First-principles data

At the DFT (PBEsol) level, cubic intermetallic Ta3Al (Pm-3n, no. 223) shows a unit cell volume of 136.7 Å³ and a number of atoms in the cell of 8.
At the DFT (r2SCAN) level, SrMgHf2S6 (C2/m) shows a unit cell volume of 499.8 Å³, a number of formula units Z of 2 and a volume per atom of 24.99 Å³.
According to EAM (force field), orthorhombic intermetallic TaW2Ti (Imm2, no. 44) has a unit cell volume of 134.1 Å³ and a number of atoms in the cell of 8.
According to DFT (r2SCAN), trigonal strontium lead chromium oxide SrPbCr2O8 (P-3m1, no. 164) has a unit cell volume of 209.2 Å³ and a number of formula units Z of 1.